Simulation summary

NbZr2N3 (I4/mmm) by DFT-r2SCAN => total spin moment per formula unit 0.00 μB
NbLiN2 (Pnma) by DFT-r2SCAN => magnetic moment 0.00 μB per formula unit